Simulation summary

Ho5Ga3 (P63/mcm) by r2SCAN -> mean Bader charge (Ho) 1.27 e, mean Bader charge (Ga) -2.12 e
monoclinic ZrO2 (P21/c), C on O's site next to Si on Zr's site by HSE06 (remark: the host may rearrange around C_O–Si_Zr(+6); C_O–Si_Zr(+6) may not be converged) -> net spin moment (charge +6) 0 μB
Na2Zn2Al (Immm) by r2SCAN -> volume 21.8 Å³ per atom
AgZn2AlS4 (I-42m) by r2SCAN -> density 4.01 g/cm³, energy above competing phases 13 meV/atom, cohesive energy 3.59 eV/atom
P21/c HfO2(10-1) grown on F-43m ZnTe(110) by r2SCAN+rVV10 -> work of separation 0.761 J/m², shortest distance across 1.85 Å, interface dipole -0.907 eV
ZnIn2P2Te (P-3m1) by r2SCAN+rVV10 -> net moment 0.00 μB per atom
Y2VO4(AsO4) (I-4m2), electrons by r2SCAN + spin-orbit coupling -> Seebeck coefficient at 600 K (doping 1e+18 per cm³) -693 μV/K, Seebeck coefficient at 600 K (doping 1e+19 per cm³) -495 μV/K, Seebeck coefficient at 600 K (doping 1e+20 per cm³) -300 μV/K, Seebeck coefficient at 600 K (doping 1e+21 per cm³) -125 μV/K
TaIrAl (P-62m) by PBEsol -> energy of formation -0.65 eV per atom
Ga2AsSb(001) covered by C49-TiSi2 by r2SCAN -> interface energy 0.59 J/m²
Hf5N4 (P-3m1) by r2SCAN -> ratio of the second-greatest to the greatest of the three principal plasma energies 0.88, share of sunlight that a flat surface absorbs 33 %, transmittance of daylight through a film 10 nm thick 44 %, plasmonic quality −ε1/ε2 at 633 nm 1.01, reflectance at 633 nm 66 %, contrast of the reflectance between polarisations at 633 nm 17 points
HfNbGe2Sb2 (P4mm) by r2SCAN -> states at the Fermi level per eV per atom of its element (Hf 5d) 0.46, states at the Fermi level per eV per atom of its element (Nb 4d) 0.55, states at the Fermi level per eV per atom of its element (Ge 4s) 0.013, states at the Fermi level per eV per atom of its element (Ge 4p) 0.11, states at the Fermi level per eV per atom of its element (Sb 5s) 0.011, states at the Fermi level per eV per atom of its element (Sb 5p) 0.14
Pnma NiGe(101) deposited on Pnma BaSi2O5(100) by r2SCAN+rVV10 with HSE06 band edges (remark: this method failed a lab check: a barrier's change between two metals on one substrate) -> electron barrier 3.23 eV, hole barrier 3.45 eV